DFT results

hexagonal AlPt2Zr (P6_3/mmc, #194)
functional: PBE
total magnetic moment: 0.00 μB/formula unit

cubic MgRh2Sn (Fm-3m, #225)
functional: r2SCAN
net magnetic moment: 0.00 μB/formula unit

triclinic AgAs2Se6V (P1, #1)
functional: r2SCAN+rVV10
remark: the magnetic order is undecided
magnetic moment: 2.0 μB/formula unit

rhombohedral BBe6Cl3F12 (R-3m, #166)
functional: r2SCAN
total spin moment per formula unit: 0.00 μB

orthorhombic Al4CePt4 (Cmme, #67)
functional: r2SCAN
total spin moment: 0.00 μB per formula unit

hexagonal Ge3Zr5 (P6_3/mcm, #193)
functional: optB88-vdW
net moment: 0.00 μB per formula unit

monoclinic Hf3O7Tl2 (P2_1/m, #11)
functional: HSE06
net magnetic moment per formula unit: 0.00 μB

tetragonal CdCuIn4 (P4/mcc, #124)
functional: r2SCAN
net moment: 0.00 μB per formula unit